{"formula": "Li2SiF6 (lithium fluorosilicate)", "sg": "P21212", "xc": "r²SCAN", "unit cell volume (Z = 2) [Å³]": 173.5, "volume per atom [Å³]": 9.640}
{"formula": "NaLaSi4", "sg": "Pmmm", "xc": "PET-MAD-S 1.6 (machine-learned potential)", "unit cell volume [Å³]": 126.5, "number of formula units Z": 1}
{"formula": "NaCl-type strontium monotelluride", "xc": "RPBE", "unit cell volume [Å³]": 316.7, "number of formula units Z": 4}
{"formula": "RbAgC2", "sg": "P4/mmm", "xc": "r²SCAN", "unit cell volume (4 atoms) [Å³]": 107.0}
{"formula": "La4NiSi5O18", "sg": "Pm", "xc": "r²SCAN", "unit cell volume [Å³]": 398.2, "number of atoms in the cell": 28}
{"formula": "Cu2AsPS2", "sg": "P31", "xc": "r²SCAN", "unit cell volume (Z = 3) [Å³]": 326.5}
{"formula": "TeSe2", "sg": "P-3m1", "xc": "r²SCAN+D4", "unit cell volume (Z = 1) [Å³]": 83.01, "volume per atom [Å³]": 27.67}
{"formula": "Ge (germanium)", "xc": "r²SCAN+rVV10", "unit cell volume [Å³]": 182.1, "number of atoms in the cell": 8}
{"formula": "MgGeZnSe3", "sg": "P3m1", "xc": "PET-OMat-S (machine-learned potential)", "unit cell volume [Å³]": 126.7, "number of formula units Z": 1, "volume per atom [Å³]": 21.11}
{"formula": "ordered Sc0.5Al0.5N", "sg": "P-4m2", "xc": "GGA-PBEsol", "unit cell volume (4 atoms) [Å³]": 49.08}
{"formula": "MgZr2Ge", "sg": "P4/mmm", "xc": "HSE", "unit cell volume (4 atoms) [Å³]": 78.60}
{"formula": "NaCu3Se2", "sg": "C2/m", "xc": "HSE", "unit cell volume [Å³]": 450.2, "number of formula units Z": 4, "volume per atom [Å³]": 18.76}
{"formula": "rock-salt thorium nitride", "sg": "Fm-3m", "xc": "GGA-PBE", "unit cell volume [Å³]": 138.5, "number of atoms in the cell": 8, "volume per atom [Å³]": 17.31}
{"formula": "TiP (titanium monophosphide)", "sg": "Fm-3m", "xc": "PET-MAD-S 1.6 (machine-learned potential)", "unit cell volume (Z = 4) [Å³]": 124.3}
{"formula": "BaRh2Sn", "sg": "R-3m", "xc": "r²SCAN", "unit cell volume (hexagonal axes) [Å³]": 304.0, "number of formula units Z": 3}
{"formula": "PtPbBiO6", "sg": "P312", "xc": "GGA-PBEsol", "unit cell volume (9 atoms) [Å³]": 126.0}
{"formula": "CsKPdSe2", "sg": "Imm2", "xc": "MACE-MPA-0 (machine-learned potential)", "unit cell volume (10 atoms) [Å³]": 314.1}
{"formula": "TaRuGe", "sg": "Pnma", "xc": "PET-OMAD-S (machine-learned potential)", "unit cell volume [Å³]": 181.0, "number of formula units Z": 4}
{"formula": "YAl2Si2", "sg": "P-3m1", "xc": "vdW-DF-C09", "unit cell volume [Å³]": 99.49, "number of atoms in the cell": 5}
{"formula": "ordered PtSn0.5Si0.5", "sg": "P21/m", "xc": "MACE-MPA-0 (machine-learned potential)", "unit cell volume (8 atoms) [Å³]": 146.3}
{"formula": "gamma-Ba4Ta2O9", "sg": "P63/m", "xc": "SevenNet-l3i5 (machine-learned potential)", "unit cell volume (Z = 2) [Å³]": 549.8, "volume per atom [Å³]": 18.33}
{"formula": "MnGaN2", "sg": "I-42d", "xc": "r²SCAN", "unit cell volume [Å³]": 183.8, "number of formula units Z": 4}
{"formula": "Ta2Pb", "sg": "I4/mmm", "xc": "MS2", "unit cell volume [Å³]": 116.4, "number of atoms in the cell": 6, "volume per atom [Å³]": 19.39}
{"formula": "CuAu3Sn4Sb4", "sg": "P-43m", "xc": "GGA-PBEsol", "unit cell volume [Å³]": 296.7, "number of atoms in the cell": 12, "volume per atom [Å³]": 24.72}